crystal; symmetry; method; result
orthorhombic W2PdB2; Immm, #71; DFT-PBEsol; "density 14.72 g/cm^3; mean nearest-neighbor separation 2.069 angstrom; lattice parameter a 3.218 angstrom; cell parameter along the b axis 4.752 angstrom; lattice parameter c 7.315 angstrom; mean Pd-site bond distance (CN = 4) 2.198 angstrom"
tetragonal TlYb2F6; I-42m, #121; DFT (r2SCAN); ΔH_f -3.7 eV/atom
KInTe2; I-42d; r2SCAN+rVV10; "density 4.36 g/cm^3; E_hull (compound itself excluded from the hull) 76 meV atom⁻¹; atomization energy per atom 2.95 eV/atom"
LiCo2Ge; Fm-3m; DFT (LDA); "density of electronic states g(E) within roughly 0.2 eV on either side of the Fermi level 0.633 states/eV per atom; mean Fermi velocity ⟨v_F⟩ 3.559 10⁵ m/s"